DFT results

compound	symmetry	case	functional	remark	result
In$_2$CdGeAs$_4$	No. 121	p-type transport	HSE06+SOC	-	(S²σ/τ)_max at T = 300 K subject to abs(S) ≥ 100 μV/K 5.5 ×10¹⁰ W/(m K² s); (S²σ/τ)_max at T = 600 K subject to abs(S) ≥ 100 μV/K 24 ×10¹⁰ W/(m K² s)
La-Pd-Sn compound La$_2$Pd$_2$Sn	No. 71	-	r2SCAN	-	imaginary dielectric function ε$_2$ (interband only) at 3 eV 9.3; imaginary dielectric function ε$_2$ (interband only) at 5 eV 9.4
scandium titanium arsenide (ScTiAs)	No. 139	-	r2SCAN	-	EFG V$_{zz}$ (Sc) -2.35 ×10²¹ V/m²; EFG asymmetry parameter η at the Sc site 0.01; Sc NQCC (absolute value) 12.5 MHz; Sc NQR frequency ν$_{NQR}$ (highest line) 2.67 MHz; EFG V$_{zz}$ (Ti) -2.12 ×10²¹ V/m²; EFG asymmetry parameter η at the Ti site 0.40
zirconium aluminum carbide (Zr$_2$Al$_4$C$_5$)	No. 166	-	r2SCAN+SOC	The undoped crystal's own electrons and holes change the coefficient by 10 μV/K or more up to 10²¹ per cm³ at 300 K, up to 10²¹ at 600 K and up to 10²¹ at 900 K, and the second set's often at heavier doping and lower temperature too. Those values, of which some even have their sign reversed, hang on the overlap, and on giving electrons and holes the same relaxation time. r2SCAN can close a real gap. HSE06 gives these bands no gap	undoped electrical conductivity over relaxation time at 300 K 110 ×10¹⁸ per Ω m s; undoped electrical conductivity over relaxation time at 600 K 110 ×10¹⁸ per Ω m s; undoped electrical conductivity over relaxation time at 900 K 110 ×10¹⁸ per Ω m s
holmium nickel silicide (Ho$_2$Ni$_3$Si$_5$)	No. 72	-	r2SCAN	-	real permittivity ε′ at 633 nm 3.8; ε″(633 nm) 18
sodium thallium iron iodide (NaTlFe$_2$I$_8$)	No. 12	-	HSE06	-	calculated band gap E$_g$ 2.05 eV
Ti$_3$FeLa$_2$Sr$_2$SiN$_7$	No. 11	-	r2SCAN	-	ΔE$_f$ -1.46 eV/atom
CuBrCl	No. 36	-	r2SCAN+rVV10 shifted to the HSE06 gap	-	refractive index extrapolated to infinite wavelength 2.23; electronic contribution to the dielectric constant 4.99; index of refraction at 589 nm 2.63; birefringence in the long-wavelength limit 0.718; birefringence at 589 nm 1.365; optical absorption edge at 1 μm⁻¹ (direct transitions only) 2.45 eV